Calculated properties

Formula	Space group	Method	Transport spin polarisation [%]
MnH2Te2	C2/m	r2SCAN+rVV10	61